DFT results

V$_{3}$Ta$_{2}$CN$_{4}$ in Amm2; PET-OMat-S (machine-learned potential); unit cell volume 194.3 Å³; number of formula units Z 2
ordered ScIn$_{0.9375}$Al$_{0.0625}$O$_{3}$ in R3; r2SCANh; unit cell volume (hexagonal axes, 240 atoms) 2875 Å³
ZrNb2RuSi4 in Pm; optB88-vdW; unit cell volume (8 atoms) 126.0 Å³; volume per atom 15.75 Å³
Ni3Si in Pm-3m; r2SCAN+D4; unit cell volume 41.20 Å³; number of formula units Z 1
Sn$_{3}$SeTe$_{2}$ in I4/mmm; PET-OMat-S (machine-learned potential); unit cell volume (Z = 2) 374.5 Å³
CoBC in P$\bar{6}$m2; PET-OMat-S (machine-learned potential); unit cell volume 23.09 Å³; number of formula units Z 1
ZrTiNi6 in Cmmm; LDA; unit cell volume (16 atoms) 186.6 Å³
MgCaAsBr in Pmm2; PET-OMat-S (machine-learned potential); unit cell volume (4 atoms) 133.6 Å³
LaCN2F in Cmcm; GGA-PBEsol; unit cell volume (Z = 4) 258.1 Å³
ZnCu$_{2}$SiSe$_{2}$Te$_{2}$ in Fmm2; BEEF-vdW; unit cell volume (Z = 4) 805.6 Å³
ferroelectric NbLiO$_{3}$; GGA-PBE; unit cell volume (hexagonal axes) 326.8 Å³; number of atoms in the cell 30
PbCsBr$_{3}$ in Cmcm; GGA-PBEsol; unit cell volume (20 atoms) 744.3 Å³